With r2SCAN, we obtain for orthorhombic LaAgIn (Imm2, orthorhombic) a permittivity at 633 nm (ε1) of -3.4 and a permittivity at 633 nm (ε2) of 20. With r2SCAN, we obtain for ScHfGe (P4/nmm) a permittivity at 633 nm (ε1) of 10 and a permittivity at 633 nm (ε2) of 20. With r2SCAN, we obtain for monoclinic Sc3Se2S2 (C2/m, monoclinic) a permittivity at 633 nm (ε1) of 5.2 and a permittivity at 633 nm (ε2) of 0.75. With r2SCAN, we obtain for orthorhombic Ir2AuZn4 (Cmmm, orthorhombic) a permittivity at 633 nm (ε1) of -2.1 and a permittivity at 633 nm (ε2) of 12. With r²SCAN+rVV10, we obtain for AgBi3 (Imm2) a permittivity at 633 nm (ε1) of -14 and a permittivity at 633 nm (ε2) of 24. With r2SCAN, we obtain for trigonal Zn6Ga8Al (P-31m, trigonal) a permittivity at 633 nm (ε1) of -37 and a permittivity at 633 nm (ε2) of 28. Calculations on cubic HfCo4Rh (F-43m, cubic) with r2SCAN yield a permittivity at 633 nm (ε1) of -6.4 and a permittivity at 633 nm (ε2) of 20. With r2SCAN, we obtain for tetragonal TaPd12Ga3 (P4/mmm, tetragonal) a permittivity at 633 nm (ε1) of -0.71 and a permittivity at 633 nm (ε2) of 41.